Simulation summary

[DFT (r2SCAN)] A15 Ti3Ir (Pm-3n): EFG tensor eigenvalue V_zz for Ti = 5.88 ×10²¹ V/m², titanium electric field gradient (EFG) asymmetry parameter = 0.02, Ti quadrupolar coupling magnitude = 35.1 MHz, highest nuclear quadrupole resonance frequency of titanium = 7.52 MHz
[r2SCAN+rVV10] RbSnP (P63mc): EFG tensor eigenvalue V_zz for P = -4.04 ×10²¹ V/m², phosphorus electric field gradient (EFG) asymmetry parameter = 0.00
[DFT (r2SCAN)] Sc3Co2Ag (P4/mmm): EFG tensor eigenvalue V_zz for Co = 0.63 ×10²¹ V/m², cobalt electric field gradient (EFG) asymmetry parameter = 0.00, Co quadrupolar coupling magnitude = 6.43 MHz, highest nuclear quadrupole resonance frequency of cobalt = 1.38 MHz, EFG tensor eigenvalue V_zz for Ag = -6.80 ×10²¹ V/m², silver electric field gradient (EFG) asymmetry parameter = 0.00
[r2SCAN+U] BaLa2TiO5 (Immm): EFG tensor eigenvalue V_zz for Ba = 12.0 ×10²¹ V/m², barium electric field gradient (EFG) asymmetry parameter = 0.03, Ba quadrupolar coupling magnitude = 68.3 MHz, highest nuclear quadrupole resonance frequency of barium = 34.2 MHz, EFG tensor eigenvalue V_zz for La = -15.4 ×10²¹ V/m², lanthanum electric field gradient (EFG) asymmetry parameter = 0.24